r2SCAN gives Zn5Pt2La [Immm] a D(EF) of 0.41 per eV per atom. r2SCAN gives VFe2Se4 [C2/m] a D(EF) of 0.28 per eV per atom. r2SCAN gives PbAu2Rb2 [C2/c] a D(EF) of 0.21 per eV per atom. r2SCAN predicts that RuLaP2 [P21/m] has a D(EF) of 0.42 per eV per atom. r²SCAN+U+rVV10 gives Mn2NaCs3I9 [P-3m1] a D(EF) of 0.29 per eV per atom. r2SCAN gives ZrCuAs2 [P4/nmm] a D(EF) of 0.44 per eV per atom. r2SCAN gives Al6ZnPd5 [P2/m] a D(EF) of 0.25 per eV per atom. r2SCAN gives Y3RhPd2In2Sn [Amm2] a D(EF) of 0.71 per eV per atom. r2SCAN predicts that GaZnRuCo [I-4m2] has a D(EF) of 0.40 per eV per atom. r2SCAN gives Cu2RuHf3 [P4/mmm] a D(EF) of 0.60 per eV per atom. r2SCAN predicts that ZnNi5Sc6 [Cmmm] has a D(EF) of 0.65 per eV per atom. r²SCAN+rVV10 gives Th4GeAsTe2 [P2/m] a D(EF) of 0.70 per eV per atom. r2SCAN gives antiperovskite Co3SnC [Pm-3m] a D(EF) of 0.33 per eV per atom. r2SCAN gives Ba28In11 [Imm2] a D(EF) of 0.51 per eV per atom. r2SCAN predicts that MnNb2Ta2 [I4/mmm] has a D(EF) of 0.75 per eV per atom. r2SCAN gives La2NiPd3Ga2 [P3m1] a D(EF) of 0.54 per eV per atom. r2SCAN predicts that FeNi2Se4 [C2/m] has a D(EF) of 0.44 per eV per atom. r2SCAN gives ordered SrZn2Ge1.5Si0.5 [P-4m2] a D(EF) of 0.20 per eV per atom. r2SCAN predicts that YAu2In [P63/mmc] has a D(EF) of 0.46 per eV per atom. r2SCAN gives Pt8Sr2As [Amm2] a D(EF) of 0.46 per eV per atom. r²SCAN+rVV10 predicts that Zn6Eu11Sb12 [C2/m] has a D(EF) of 0.17 per eV per atom. r2SCAN predicts that SnU2N2 [I4/mmm] has a D(EF) of 0.90 per eV per atom. r2SCAN gives Zr6PtZn5 [Immm] a D(EF) of 0.65 per eV per atom. r2SCAN predicts that WSc2BiO8 [Cmmm] has a D(EF) of 0.14 per eV per atom.